Calculated properties

crystal & symmetry & theory & result \\
\hline
MnGe2 & Fmmm & DFT (PBEsol) & unit cell volume (Z = 4) 161.2 Å³; volume per atom 13.43 Å³ \\
NbTaTi$_6$Si$_8$ & Cmmm, no. 65 & DFT (PBE) & unit cell volume 483.1 Å³; number of formula units Z 2 \\
NiZr$_2$P & P2$_1$/m, no. 11 & DFT (r2SCAN) & unit cell volume (Z = 2) 133.6 Å³; volume per atom 16.70 Å³ \\
Hg$_2$CdTe$_3$ & I$\bar{4}$m2, no. 119 & DFT (PBEsol) & unit cell volume (Z = 2) 412.7 Å³ \\